Simulation summary

perovskite barium hafnium sulfide / r2SCAN / computed rate of change of the minimum vertical gap with the natural logarithm of volume 1.83 eV / modulus of hydrostatic compression 79.8 GPa
CrMnYO6 [P-31c] / r2SCAN+U / computed rate of change of the minimum vertical gap with the natural logarithm of volume -0.19 eV / volume dependence of the magnetic moment, ∂ln m/∂ln V 0.61 / modulus of hydrostatic compression 168 GPa
SrCa2Te3O9 [P21] / r2SCAN / computed rate of change of the minimum vertical gap with the natural logarithm of volume 6.06 eV / modulus of hydrostatic compression 25.4 GPa